First-principles data

| crystal | symmetry | system | functional | remark | valence band maximum below the vacuum level [eV] |
|---|---|---|---|---|---|
| Fe2O2(TeO3) | P21/c | (100) surface | r2SCAN+U | - | 6.21 |
| (110) AgAlSeS surface | I2_12_12_1, orthorhombic | S termination above AgAl, from the bulk band edges | hybrid DFT (HSE06) | - | 6.61 |
| (110) Li4NpO5 surface | I4/m, tetragonal | Li termination above O and Li, from the bulk band edges | hybrid DFT (HSE06) | - | 6.67 |
| (112) Mg5SeS4 surface | I4/mmm, tetragonal | MgSe termination above MgS, from the bulk band edges | hybrid DFT (HSE06) | - | 5.90 |
| (001) germanium ditelluride surface | I-42d, tetragonal | Ge termination above 2 Te, from the bulk band edges | r2SCAN+rVV10 | - | 5.27 |
| (110) ScMoO4F surface | C2/c, monoclinic | - | DFT (r2SCAN) | - | 9.04 |
| (110) trimagnesium diphosphide surface | Ia-3, cubic | Mg3P termination above 2 P, from the bulk band edges | hybrid DFT (HSE06) | - | 5.44 |
| (101) La2Ni2O5 surface | P4_2/m, tetragonal | t_film = 8.3 Å | DFT (r2SCAN) | doubtful: the cell isn't fully relaxed | 4.19 |
| (100) KTb2CuS4 surface | Cmcm, orthorhombic | KTb2CuS4 termination above KTb2CuS4, from the bulk band edges | DFT (r2SCAN) | 4f levels left out | 4.48 |
| (001) Ag2Al2Te3S surface | C2, monoclinic | Te termination above Al, from the bulk band edges | hybrid DFT (HSE06) | - | 5.91 |
| (010) double perovskite NaPr2IrO6 surface | - | O termination above O, from the bulk band edges | DFT (r2SCAN) | 4f levels left out | 4.65 |
| ZnBe2Te3 | P63mc | (11-20) surface | DFT (r2SCAN) | - | 5.58 |